DFT results

r2SCAN+rVV10 predicts that Ti2Te3 (P-1) has a formation energy of -0.87 eV atom⁻¹.
r2SCAN meta-GGA gives Pt3Rh3Co2 (Pmmm) a formation energy of -0.08 eV atom⁻¹.